[r2SCAN+rVV10] Rb3Au2TlSb2 (space group Pm): enthalpy of formation = -0.43 eV/atom
[r2SCAN+rVV10] 3R-niobium disulphide (space group R3m): mean linear CTE at 300 K = 8.5 ×10⁻⁶ K⁻¹, linear thermal expansivity α averaged over the range 300–1000 K = 8.7 ×10⁻⁶ K⁻¹, fully quasi-harmonic thermal expansion coefficient at 300 K = 9.0 ×10⁻⁶ K⁻¹, electronic contribution to the CTE = -0.3 ×10⁻⁶ K⁻¹, thermodynamic Gruneisen parameter (300 K) = 0.49, thermal pressure coefficient γV at 300 K = 0.91 MPa/K
[r2SCAN+rVV10] B2 Ba3 S6 (space group C2/c): single-axis rms displacement u_rms (Ba, 298 K) = 0.108 Å, single-axis rms displacement u_rms (B, 298 K) = 0.106 Å, single-axis rms displacement u_rms (S, 298 K) = 0.113 Å
[r2SCAN+rVV10] ScPd3(111) [Pm-3m] on Rh(111) [Fm-3m]: interfacial work of separation = 4.31 J/m2, shortest interatomic distance across the interface = 2.75 Å, junction contact potential = -0.61 eV
[r²SCAN] La2 Rh3 Si4 Zn1 (space group P-4m2): average La Bader charge = 1.56 e, average Rh Bader charge = -1.23 e, average Zn Bader charge = 0.06 e, average Si Bader charge = 0.13 e
[r2SCAN+rVV10] Cr2 Ga1 Te4 (space group Fd-3m): shear modulus = 21.5 GPa, elastic modulus (E) = 57.1 GPa, Poisson ratio (ν) = 0.33, crystal density = 6.01 g/cm³, bulk modulus (K) = 55.0 GPa, A^U = 0.82
[r2SCAN+SOC] CaAgSb (space group Pnma) (remark: The undoped crystal's own electrons and holes change the coefficient by 10 μV/K or more up to 10¹⁸ per cm³ at 300 K, up to 10¹⁹ at 600 K and up to 10¹⁹ at 900 K, and the second set's often at heavier doping and lower temperature too. Those values hang on the gap, and on giving electrons and holes the same relaxation time. r2SCAN usually makes a gap too narrow. HSE06 gives these bands a gap of 0.33 eV): undoped Seebeck coefficient at 300 K = 85 uV/K, undoped Seebeck coefficient at 600 K = 33 uV/K, undoped Seebeck coefficient at 900 K = 9 uV/K
[r2SCAN+rVV10] KCu3S2 (space group C2/m), (310) surface: surface formation energy = 0.55 J/m2
[r²SCAN] Ge1 K1 O5 Pu1 (space group C2/c): energy above the convex hull = 65 meV atom⁻¹, atomization energy per atom = 5.19 eV/atom, crystal density = 5.83 g/cm³, formation energy with SOC = -2.461 eV/atom
[r²SCAN] L21 Co2FeAl, V_Al^0 defect, aluminum-rich environment (remark: ends as Co on Al's site beside a vacancy of Co): ΔEf without atomic relaxation = 4.34 eV, net moment change = 3 Bohr magnetons
[r2SCAN+rVV10 with HSE06 band edges] C17H10AgF5N4O2 (space group P-1), V_C defect, Wyckoff 2i, x = 0.12, y = 0.54, z = 0.41, at equilibrium with the decomposition phases: formation energy at the VBM for charge state 0 = 0.79 eV, formation energy at the VBM for charge state -1 = 3.99 eV
[r2SCAN+U] Ca3 Mo2 O7 (space group Cc), for T = 600 K: κL ∥ a (within one 100 nm grain) = 2.1 W m⁻¹ K⁻¹, κL along b in a single 100 nm grain = 2.5 W m⁻¹ K⁻¹, single-grain lattice thermal conductivity κl (c axis, 100 nm grain) = 2.7 W m⁻¹ K⁻¹
[r²SCAN] Ag3 La1 P2 S8 (space group C2/c): single-axis rms displacement u_rms (Ag, 298 K) = 0.166 Å, single-axis rms displacement u_rms (La, 298 K) = 0.118 Å, single-axis rms displacement u_rms (P, 298 K) = 0.113 Å, single-axis rms displacement u_rms (S, 298 K) = 0.133 Å
[r2SCAN+rVV10] non-crystalline (SrO)0.5(ZrO2)0.5 (remark: a learned potential made the glass): harmonic lattice specific heat CV at 500 K = 0.505 kJ/(kg K), harmonic lattice specific heat CV at 600 K = 0.517 kJ/(kg K)
[r²SCAN] Mg2 Sc3 Zr1 (space group P4/mmm): volume per atom = 23.7 Å3/atom
[r²SCAN] ordered In0.75Ga0.25 (space group Pmmn): average In Bader charge = 0.10 e, average Ga Bader charge = -0.31 e
[r²SCAN] (221) Ca1 Sn3 surface (space group Pm-3m): surface formation energy = 0.52 J/m2
[r2SCAN+rVV10 shifted to the HSE06 gap] Cl4 Cu1 Pd1 (space group P-1): n (λ = 589 nm, E at 30° to a) = 1.81, n(589 nm) at 36° from the b axis = 2.23, c-axis refractive index at 589 nm = 2.50
[r²SCAN] B1 Bi1 O5 Ti1 (space group C2/c): enthalpy of formation = -2.40 eV/atom
[r²SCAN] Ga2 In1 S6 Y1 (space group C2/c): Pugh's ratio B/G = 2.42, longitudinal speed of sound = 5.19 km/s, transverse elastic wave velocity vt = 2.68 km/s, mean sound velocity vm = 3.00 km/s, Debye temperature TD = 315 K, minimum lattice thermal conductivity κ_min = 0.73 W m⁻¹ K⁻¹
[r²SCAN] Rh1 Sc1 Zn1 Zr1 (space group F-43m): volume per atom = 17.8 Å3/atom
[r²SCAN] Co1 In3 Ni2 (space group P4/mmm): volume per atom = 15.2 Å3/atom
[r²SCAN] Na2 O6 Os1 Rb2 (space group C2/m): E_coh with spin-orbit coupling = 4.10 eV/atom
[HSE] 2H-WSe2 (space group P63/mmc), Co on W's site: ZPL position for electron capture by a center of charge 0 = 0.81 eV, Franck–Condon relaxation energy on electron trapping by the 0 charge state = 0.06 eV, vertical emission energy for radiative electron capture by the 0 state = 0.75 eV, emission FWHM at 300 K for electron capture in charge state 0 = 0.13 eV